## MgIn2Te2Se2 (C2), electrons
HSE06 with spin–orbit coupling results
Seebeck coefficient (1e+18 cm⁻³ doping, 300 K): -278 μV/K
Seebeck coefficient (1e+19 cm⁻³ doping, 300 K): -111 μV/K
Seebeck coefficient (1e+20 cm⁻³ doping, 300 K): -39 μV/K

## OsBr2F2 (Cmmm)
HSE results
calculated bandgap: 2.5 eV

## HfIr2Si2 (I4/mmm)
r²SCAN results
Hf-site field-gradient asymmetry parameter: 0.00
Si-site V_zz: -1.01 ×10²¹ V/m²
Si-site field-gradient asymmetry parameter: 0.00

## Pt2TiO6 (C2/m)
r²SCAN results
E_f: -1.5 eV per atom

## Be2CuInTe4 (I-42m)
DFT-LDA results
V/N: 25 A^3/atom

## C10H18MgN12O6 (P-1)
r2SCAN+rVV10 results
effective mass of holes at an angle of 14° to [1−11]: 4.2 m₀
effective mass of holes at an angle of 9° to [110]: 9.1 m₀
effective mass of holes at an angle of 3° to [10−1]: 17 m₀

## NaPdNp2Se4 (Cmcm)
r²SCAN results
V/N: 26 A^3/atom

## tetragonal ZrO2(100) grown on brownmillerite-type Ca2Al2O5(010)
r2SCAN+rVV10 results
ideal work of separation (W_sep): 1.98 J m-2
closest atomic contact across the interface: 1.79 angstrom
dipole potential step across the interface: -0.532 eV